Ru2IrNi [No. 187]; DFT-LDA; formation enthalpy 0.08 eV per atom
Cs2Hg2BiSb [No. 44]; r2SCAN+rVV10; formation enthalpy -0.44 eV per atom
WPtGe2 [No. 225]; r²SCAN; formation enthalpy 0.25 eV per atom
ScHf2V3Al3 [No. 166]; r²SCAN; formation enthalpy -0.28 eV per atom
Mg2GeSiAs4 [I-4]; HSEsol; formation enthalpy -0.37 eV per atom
TiMoZrC [No. 186]; MACE-MPA-0 (machine-learned potential); formation enthalpy -0.29 eV per atom
NiSi2P3 [No. 44]; GGA-PBE; formation enthalpy -0.29 eV per atom
Ta3Nb3As2P4 [No. 44], superlattice with a 1 + 1 repeat; GGA-PBEsol (remark: doubtful: it includes the strain energy of another functional's geometry); formation enthalpy -0.93 eV per atom
CsPN2 [Cmce]; r²SCAN; formation enthalpy -0.66 eV per atom
LaFeTeO6 [P-31c]; HSE; formation enthalpy -2.04 eV per atom
CsAlSi2O6 [C2221]; r²SCAN; formation enthalpy -3.03 eV per atom
SrPb3Se4 [Pm-3m]; r2SCAN+rVV10; formation enthalpy -1.10 eV per atom
RbHoSe2 [No. 166]; GGA-PBE; formation enthalpy -1.74 eV per atom
Cd5(BO3)3F [No. 8]; r²SCAN; formation enthalpy -1.97 eV per atom
NdTa3S6 [No. 182]; GGA-PBE; formation enthalpy -1.38 eV per atom
ScPtAs [No. 216]; r²SCAN; formation enthalpy -0.97 eV per atom
La2MnNbO6 [No. 14]; r2SCAN+U; formation enthalpy -3.21 eV per atom
K3GeO3(NH2) [P-1]; r²SCAN; formation enthalpy -1.36 eV per atom
Li2InAlTe4 [No. 82]; HSEsol; formation enthalpy -0.79 eV per atom
NaLi2Co3O6 [No. 12]; GGA-PBEsol; formation enthalpy -1.50 eV per atom
Ni2Pd2As3Te2 [No. 160]; r²SCAN; formation enthalpy -0.25 eV per atom
KCu2Se2 [No. 12]; r2SCAN+rVV10; formation enthalpy -0.57 eV per atom
TiW2C3 [No. 166]; r²SCAN; formation enthalpy -0.38 eV per atom
La2Mn7O10 [No. 119]; r2SCAN+U; formation enthalpy -2.41 eV per atom